Computed values

Cu2 Mg1 Ru1 Y4 [R-3m, rhombohedral] by r2SCAN => distance to the convex hull 61 meV per atom, cohesive energy per atom 4.24 eV atom⁻¹, electronic DOS g(E_F) 0.70 per eV per atom, Sommerfeld parameter γ from the bare DOS at E_F 13.20 mJ/(mol K²), ρ_calc 5.72 g/cc